Computed values

[r²SCAN] CoPt3Ni4 in No. 5: unit-cell volume = 201.1 Å³, number of formula units Z = 2
[PET-MAD-S 1.6 (machine-learned potential)] YCu in No. 221: unit-cell volume (2 atoms) = 41.57 Å³
[r²SCAN] Ag2Cu2Pd in No. 38: unit-cell volume = 290.8 Å³, number of formula units Z = 4
[r²SCAN] K2GdAlTe4 in No. 121: unit-cell volume (Z = 2) = 559.2 Å³, volume per atom = 34.95 Å³
[r²SCAN] Sr4Pd3Ag in No. 25: unit-cell volume (Z = 1) = 225.5 Å³, volume per atom = 28.19 Å³
[PBEsol] HgBe3S2Se2 in P3m1: unit-cell volume = 144.3 Å³, number of atoms in the cell = 8, volume per atom = 18.03 Å³
[r²SCAN+D3(BJ)] K2PI5 in No. 107: unit-cell volume = 672.0 Å³, number of atoms in the cell = 16, volume per atom = 42.00 Å³
[r²SCAN] Sn2SeS in No. 123: unit-cell volume (4 atoms) = 102.7 Å³
[PBEsol] ScGe2SbS5 in No. 8: unit-cell volume = 388.4 Å³, number of atoms in the cell = 18
[PBEsol] Hf2Cr in No. 12: unit-cell volume (12 atoms) = 213.9 Å³
[PBE] BeZnO2 in No. 8: unit-cell volume (Z = 6) = 224.8 Å³
[PBEsol] GeSb2O5 in No. 15: unit-cell volume = 1139 Å³, number of formula units Z = 8
[HSE06] K2SnCl2I4 in C2/m: unit-cell volume (18 atoms) = 709.0 Å³
[PBEsol] FeCoB in No. 46: unit-cell volume (12 atoms) = 102.5 Å³, volume per atom = 8.544 Å³
[rVV10] TiAuCl6 in No. 2: unit-cell volume (8 atoms) = 189.9 Å³, volume per atom = 23.74 Å³
[r²SCAN] Lu2Hf3 in No. 11: unit-cell volume = 244.3 Å³, number of atoms in the cell = 10
[OFR2] C15 Laves phase BaPd2 in Fd-3m: unit-cell volume = 498.9 Å³, number of atoms in the cell = 24
[SevenNet-l3i5 (machine-learned potential)] SrSnO3 in No. 74: unit-cell volume = 275.7 Å³, number of formula units Z = 4, volume per atom = 13.79 Å³
[r²SCAN] Pb2CdS3 in No. 63: unit-cell volume = 593.0 Å³, number of atoms in the cell = 24
[PBE] MgGeN2 in R3m: unit-cell volume (hexagonal axes, Z = 3) = 147.7 Å³
[PET-OMat-S (machine-learned potential)] SrNiCuSi in No. 187: unit-cell volume = 153.2 Å³, number of atoms in the cell = 8, volume per atom = 19.15 Å³
[r²SCAN] double perovskite Cs2NaSmCl6: unit-cell volume (40 atoms) = 1269 Å³, volume per atom = 31.72 Å³
[rev-vdW-DF2] MoSeTe in No. 59: unit-cell volume (12 atoms) = 277.2 Å³
[HSE06] KLaTi2O6 in No. 12: unit-cell volume (Z = 2) = 336.3 Å³
[r²SCAN+D3(BJ)] CuF3 in No. 12: unit-cell volume (16 atoms) = 192.2 Å³
[r²SCAN+rVV10] Pr2Co2I in No. 194: unit-cell volume (10 atoms) = 251.8 Å³, volume per atom = 25.18 Å³
[r²SCAN] Hf15AgSi16 in No. 8: unit-cell volume (Z = 2) = 1087 Å³, volume per atom = 16.98 Å³
[r²SCAN] Hf3Co2Si3 in No. 63: unit-cell volume = 480.3 Å³, number of atoms in the cell = 32
[r²SCAN] Hg2STe in No. 160: unit-cell volume (hexagonal axes) = 369.2 Å³, number of formula units Z = 3
[r²SCAN] Sr2Rh5B4 in Fmmm: unit-cell volume = 627.4 Å³, number of atoms in the cell = 44
[r²SCAN] Sc2WB6 in No. 191: unit-cell volume (Z = 1) = 83.82 Å³, volume per atom = 9.313 Å³
[r²SCAN] Nb4CoSi in P4/mcc: unit-cell volume (Z = 2) = 191.2 Å³